Computed values

| Formula | Space group | Theory | Result |
|---|---|---|---|
| CaMg2Au4Ga | R-3m | DFT-r2SCAN | principal component of the electric field gradient at the calcium site -0.30 ×10²¹ V/m²; asymmetry parameter η of the Ca EFG tensor 0.00; abs(CQ) for Ca 0.293 MHz; highest Ca NQR frequency 0.063 MHz; principal component of the electric field gradient at the magnesium site 1.48 ×10²¹ V/m²; asymmetry parameter η of the Mg EFG tensor 0.00 |
| ScTi3Cu2 | P4mm | DFT-r2SCAN | principal component of the electric field gradient at the scandium site -3.31 ×10²¹ V/m²; asymmetry parameter η of the Sc EFG tensor 0.00; abs(CQ) for Sc 17.6 MHz; highest Sc NQR frequency 3.77 MHz |